P63mc InN(11-20) on F-43m SiGe(110)
functional: r2SCAN+rVV10
work of separation: 2.40 J/m²
shortest distance across: 1.73 Å
interface dipole: -0.86 eV

KPu(AsO4)2 [C2/m]
functional: r2SCAN
energy above hull: 89 meV/atom
cohesive energy: 4.61 eV/atom
density: 4.17 g/cm³
formation energy with spin-orbit coupling: -1.923 eV/atom